Calculated properties

spinel MgIn2O4 in Fd-3m by GW (G0W0@r2SCAN) -> calculated direct gap Eg^dir 4.13 eV, quasiparticle renormalization factor Z at the VBM 0.77, renormalisation factor Z at the conduction-band minimum 0.84, calculated band gap including spin-orbit coupling 4.13 eV, calculated direct band gap with SOC 4.13 eV
MgMo2O4 in Fd-3m, (1 0 0) facet by r2SCAN+U -> valence band maximum below the vacuum level 4.00 eV
Mg3O6Te in R3, O_i center by r2SCAN with HSE06 band edges -> double acceptor level (-1/-2) above Ev 4.46 eV, double acceptor level (-1/-2) below Ec 0.58 eV
HfOS in P213 by r2SCAN meta-GGA -> bulk modulus 151 GPa
K2S3Ti in C2/c, conduction electrons by HSE06 + spin-orbit coupling -> 900 K Seebeck coefficient when doped to 1e+18 carriers per cubic centimeter -712 μV/K, 900 K Seebeck coefficient when doped to 1e+19 carriers per cubic centimeter -514 μV/K, 900 K Seebeck coefficient when doped to 1e+20 carriers per cubic centimeter -315 μV/K, 900 K Seebeck coefficient when doped to 1e+21 carriers per cubic centimeter -108 μV/K
B2La3Pt13 in P6/mmm by r2SCAN meta-GGA -> worst-axis ρ0λ 26.9 ×10⁻¹⁶ Ω m²
Ca4ClPS2 in I4/mmm by r2SCAN meta-GGA -> mh* (harmonic average over directions) 0.629 m₀, G_Hill 37.11 GPa, E_Hill 90.16 GPa, C11 127.3 GPa, C12 21.34 GPa
beta-InSe in P63/mmc, Cd substituting for In, 1 in 16 by rVV10 (remark: doubtful: the moment doesn't fit the electron count, so bands are partly filled on this k-mesh) -> calculated E_LUMO − E_HOMO 0.000 eV